{"compound": "Y2CoAl4Si2", "space_group": "I4/mmm", "method": "r2SCAN meta-GGA", "ε″ (interband, 0.5 eV)": 18, "ε″ (interband, 0.75 eV)": 24, "ε″ (interband, 1 eV)": 23, "ε″ (interband, 1.25 eV)": 23, "ε″ (interband, 1.5 eV)": 18, "ε″ (interband, 2 eV)": 18}
{"compound": "CuAuSe4", "space_group": "P2/c", "method": "r2SCAN meta-GGA", "ε″ (interband, 0.5 eV)": 1.4, "ε″ (interband, 0.75 eV)": 17, "ε″ (interband, 1 eV)": 24, "ε″ (interband, 1.25 eV)": 23, "ε″ (interband, 1.5 eV)": 17, "ε″ (interband, 2 eV)": 12}
{"compound": "La3Co4Ni2", "space_group": "C2/m", "method": "r2SCAN meta-GGA", "ρλ along the worst axis [×10⁻¹⁶ Ω m²]": 51.4}
{"compound": "K2NpSnBr8", "space_group": "P2/m", "method": "r2SCAN+U", "magnitude of the spin contribution to the neptunium magnetic moment in the presence of SOC [μ_B]": 2.85, "net spin moment μS from a spin-orbit calculation [μB per formula unit]": 2.88}
{"compound": "YMgPd", "space_group": "P-62m", "system": "(0001) surface, ending in Y3Pd over Mg3Pd2 and, on the other side, ending in Mg3Pd2 over Y3Pd", "method": "r2SCAN meta-GGA", "mean E_surf [J m⁻²]": 1.13, "azimuthally averaged mean surface stress (tensile > 0) [N/m]": 0.7}
{"compound": "Pd2RhSi", "space_group": "Fmmm", "method": "r2SCAN meta-GGA", "number of electrons in occupied 4d states per Pd atom": 9.2, "centre of gravity of the occupied Pd 4d states with respect to the Fermi energy [eV]": -3.39, "number of electrons in occupied 4d states per Rh atom": 8.4, "centre of gravity of the occupied Rh 4d states with respect to the Fermi energy [eV]": -2.71, "number of electrons in occupied 3p states per Si atom": 2.6, "centre of gravity of the occupied Si 3p states with respect to the Fermi energy [eV]": -4.69}
{"compound": "NbW2Se6", "space_group": "Cm", "method": "GFN1-xTB (tight binding)", "density of states within about 0.2 eV of the Fermi energy [states/eV per atom]": 0.625}
{"compound": "Ca2DyUO6", "space_group": "R3", "method": "r2SCAN+U", "total magnetic moment μ_tot excluding 4f electrons [μB per formula unit]": 1, "magnetisation excluding the 4f contribution [T]": 0.079}
{"compound": "Ga5Al2As5Sb2", "space_group": "R3m", "method": "r2SCAN meta-GGA", "unit-cell edge length a [Å]": 4.110, "lattice constant c [Å]": 70.52, "density [g/cm^3]": 4.929, "mean NN distance [Å]": 2.481, "shortest Sb–neighbor distance in the first coordination shell [Å]": 2.572, "first-shell Sb bond distance (max.) [Å]": 2.647}
{"compound": "Zn2Cr3O8", "space_group": "P-1", "method": "r2SCAN+U", "average QTAIM charge of Zn [e]": 1.39, "average QTAIM charge of Cr [e]": 2.06, "average QTAIM charge of O [e]": -1.12}
{"compound": "BaMg2As2O8", "space_group": "R-3", "system": "at 3 GPa", "method": "HSE06+BSE", "Eb (lowest direct exciton) [eV]": 0.825, "lowest bright exciton energy [eV]": 4.920, "RI at 589 nm (incl. excitons)": 1.839}
{"compound": "Ta2WCu", "space_group": "P4/mmm", "system": "(110) surface, 11.5 Å film", "method": "r2SCAN+SOC", "work function φ [eV]": 4.83}
{"compound": "Ni5GaTe2", "space_group": "I4/mmm", "method": "r2SCAN+rVV10", "mean atomic volume [Å3/atom]": 16.1}
{"compound": "CeSeBr", "space_group": "P21/c", "method": "r2SCAN+rVV10", "E_hull [meV/atom]": 12, "crystal binding energy relative to isolated atoms [eV per atom]": 5.03, "density [g/cm^3]": 5.26}
{"compound": "CaGaSbO5", "space_group": "C2/c", "system": "electrons", "method": "r2SCAN with spin–orbit coupling", "Seebeck coefficient at 600 K and a carrier concentration of 1e+18 cm⁻³ [μV K⁻¹]": -452, "Seebeck coefficient at 600 K and a carrier concentration of 1e+19 cm⁻³ [μV K⁻¹]": -259, "Seebeck coefficient at 600 K and a carrier concentration of 1e+20 cm⁻³ [μV K⁻¹]": -97}
{"compound": "Ca2NiCu2", "space_group": "Immm", "method": "r2SCAN meta-GGA", "ρλ along the worst axis [×10⁻¹⁶ Ω m²]": 19.5}
{"compound": "MgSi2O5", "space_group": "Cmcm", "method": "r2SCAN meta-GGA", "heat of formation [eV per atom]": -2.81}
{"compound": "V8GaC4", "space_group": "C2/m", "method": "r2SCAN meta-GGA", "450 nm reflectance [%]": 52, "550 nm reflectance [%]": 53, "633 nm reflectance [%]": 55, "650 nm reflectance [%]": 56}
{"compound": "ScSi", "space_group": "Pnma", "method": "r2SCAN meta-GGA", "single-crystal elastic constant C11 [GPa]": 180, "single-crystal elastic constant C12 [GPa]": 71.7, "single-crystal elastic constant C13 [GPa]": 55.0, "single-crystal elastic constant C22 [GPa]": 222, "single-crystal elastic constant C23 [GPa]": 42.0, "single-crystal elastic constant C33 [GPa]": 225}
{"compound": "CaAgZnGe2", "space_group": "I-4m2", "method": "r2SCAN meta-GGA", "single-crystal elastic constant C11 [GPa]": 126, "single-crystal elastic constant C12 [GPa]": 34.8, "single-crystal elastic constant C13 [GPa]": 44.4, "single-crystal elastic constant C33 [GPa]": 138, "single-crystal elastic constant C44 [GPa]": 35.8, "single-crystal elastic constant C66 [GPa]": 21.0}
{"compound": "LaY3S6", "space_group": "P21/m", "system": "p-type conduction", "method": "r2SCAN with spin–orbit coupling", "Seebeck coefficient at 900 K and a carrier concentration of 1e+18 cm⁻³ [μV K⁻¹]": 601, "Seebeck coefficient at 900 K and a carrier concentration of 1e+19 cm⁻³ [μV K⁻¹]": 404, "Seebeck coefficient at 900 K and a carrier concentration of 1e+20 cm⁻³ [μV K⁻¹]": 210, "Seebeck coefficient at 900 K and a carrier concentration of 1e+21 cm⁻³ [μV K⁻¹]": 54}
{"compound": "cubic GeTe(111) covered by Sb2Te3(0001)", "method": "r2SCAN+rVV10", "work per unit area to separate the interface into two free surfaces [J m⁻²]": 0.49, "shortest nearest-neighbour distance across the interface [Å]": 3.13}
{"compound": "Cd2OSe", "space_group": "I-42d", "method": "r2SCAN meta-GGA", "Cd–O nearest-neighbor distance [Å]": 2.21, "Cd–Se nearest-neighbor distance [Å]": 2.65}
{"compound": "Ag6Mo10O33", "space_group": "P-1", "method": "r2SCAN meta-GGA", "number of electrons in occupied 4d states per Ag atom": 9.8, "DOS-weighted average of E − E_VBM over occupied Ag 4d states [eV]": -1.30, "number of electrons in occupied 4d states per Mo atom": 3.4, "DOS-weighted average of E − E_VBM over occupied Mo 4d states [eV]": -4.91, "number of electrons in occupied 2p states per O atom": 4.7, "DOS-weighted average of E − E_VBM over occupied O 2p states [eV]": -3.40}
{"compound": "RhPdPt2", "space_group": "P4/mmm", "method": "r2SCAN meta-GGA", "g(EF) [per eV per atom]": 1.35}
{"compound": "tetragonal BaNi2P4", "method": "r2SCAN meta-GGA", "ρλ along the worst axis [×10⁻¹⁶ Ω m²]": 21.1}
{"compound": "SnS2(0001)/Y3TaO7(110) heterojunction", "method": "r2SCAN+rVV10 with HSE06 band edges", "band offset VBM(SnS2) − VBM(Y3TaO7) [eV]": -0.298, "band offset CBM(SnS2) − CBM(Y3TaO7) [eV]": -3.08}
{"compound": "BaMg5P4", "space_group": "P-3m1", "system": "+1.5% uniaxial strain along [1-100]", "method": "GGA-PBEsol", "calculated energy band gap [eV]": 0.75}
{"compound": "AgMoPO4F2", "space_group": "P-1", "method": "r2SCAN+rVV10", "heat of formation [eV per atom]": -2.12}
{"compound": "CuO", "space_group": "P42/mmc", "method": "r2SCAN with spin–orbit coupling", "μ_orb of Cu (spins ∥ c) [μ_B]": 0.019, "orbital moment μL of Cu with magnetisation parallel to [110] [μ_B]": 0.042}
{"compound": "Pr2Be2SiO7 melilite", "method": "r2SCAN meta-GGA", "electron effective mass for density of states calculations [m_0]": 0.83, "conduction-band effective DOS at 300 K [per cm³]": 1.9e+19, "energy separation to the next conduction band [eV]": 0.19, "hole eff. mass [m_0]": 6.9, "hole DOS effective mass [m_0]": 5.1, "VB effective density of states at 300 K [per cm³]": 2.9e+20}
{"compound": "ScAlF6", "space_group": "R-3", "method": "r2SCAN meta-GGA", "single-crystal elastic constant C11 [GPa]": 67.3, "single-crystal elastic constant C12 [GPa]": -35.6, "single-crystal elastic constant C13 [GPa]": 18.1, "single-crystal elastic constant C33 [GPa]": 104, "single-crystal elastic constant C44 [GPa]": 52.3, "single-crystal elastic constant C14 [GPa]": -25.4}